Calculated properties

According to DFT-r2SCAN, AuGa2 on top of GaN(000-1) has an interface energy of 1.57 J/m².
According to DFT-r2SCAN, V2B3 on top of diamond(110) has an interface energy of 4.29 J/m².
According to DFT-r2SCAN, YIr on top of AlGaN2(000-1) has an interface energy of 1.23 J/m².
According to DFT-r2SCAN, NiAs2 on top of Ge(001) has an interface energy of 0.92 J/m².
At the DFT-r2SCAN level, LaZn on top of c-BN(001) shows an interface energy of 2.43 J/m².
According to DFT-r2SCAN, Ir on GaP(110) has an interface energy of 0.62 J/m².
According to DFT-r2SCAN, CaGe2 on top of 4H-SiC(0001) has an interface energy of 1.55 J/m².
According to DFT-r2SCAN, ScSi on top of 6H-SiC(000-1) has an interface energy of 1.98 J/m².
At the DFT-r2SCAN level, MgB2 on top of AlGaN2(0001) shows an interface energy of 1.19 J/m².
According to DFT-r2SCAN, Ta2Si on top of Si(001), with segregated La has an interface energy of 1.02 J/m².
According to DFT-r2SCAN, Zr6FeAl2 on top of GaN(0001) has an interface energy of -0.61 J/m².
According to DFT-r2SCAN, VPt on top of O-terminated diamond(111) has an interface energy of -4.02 J/m².
According to DFT-r2SCAN, TiSi on ZnO(000-1) has an interface energy of -1.28 J/m².
At the DFT-r2SCAN level, RhSn2 on diamond(111) shows an interface energy of 3.70 J/m².
At the DFT-r2SCAN level, TaSi2 on top of CdS(10-10) shows an interface energy of 1.67 J/m².
At the DFT-r2SCAN level, IrO2 on top of CdSe(0001) shows an interface energy of 0.12 J/m².